DFT results

r2SCAN gives Ga4AsN3 (P-43m) a largest normal-mode wavenumber at the simulation cell's Brillouin-zone center of 536.2 cm-1 and a mixing enthalpy with respect to F-43m GaAs and F-43m GaN of 304.4 meV atom⁻¹.
r2SCAN predicts that monoclinic Ba2SrPbTe2S2 (P2/m) has a largest normal-mode wavenumber at the simulation cell's Brillouin-zone center of 179.4 cm-1.
PBEsol gives monoclinic LiFeO2 (P2/c) a largest normal-mode wavenumber at the simulation cell's Brillouin-zone center of 557.8 cm-1 and a largest on-site spin moment of 3.462 Bohr magnetons. In the lab, LiFeO2 (tetragonal, I41/amd) shows an ordered moment of 4.5 μB (for Fe, 77 K).
r2SCAN predicts that monoclinic Sn2GeSi2C (Cm) has a largest normal-mode wavenumber at the simulation cell's Brillouin-zone center of 787.3 cm-1 and a mixing enthalpy with respect to Imm2 Ge3Si2C and Imm2 Sn3Si2C of 101.2 meV atom⁻¹.
HSE06 gives Be2Cd2ZnHgS6 (Cm) a largest normal-mode wavenumber at the simulation cell's Brillouin-zone center of 611.9 cm-1 and a mixing enthalpy with respect to P3m1 BeCdHgS3 and P3m1 BeCdZnS3 of 0.064 meV atom⁻¹.
SG4 gives monoclinic AcLaTl2Se2S2 (P2/m) a largest normal-mode wavenumber at the simulation cell's Brillouin-zone center of 222.2 cm-1 and a mixing enthalpy with respect to P2/m AcLaTl2Se4 and P2/m AcLaTl2S4 of 3.821 meV atom⁻¹.
HSE06 predicts that monoclinic AuLaO2 (P2_1/m) has a largest normal-mode wavenumber at the simulation cell's Brillouin-zone center of 641.2 cm-1.
SevenNet-0 (machine-learned potential) predicts that orthorhombic HfZrTaO6 (Cmmm) has a largest normal-mode wavenumber at the simulation cell's Brillouin-zone center of 584.2 cm-1 and a total-energy difference E − E(ordered I4mm) of 1.821 meV atom⁻¹.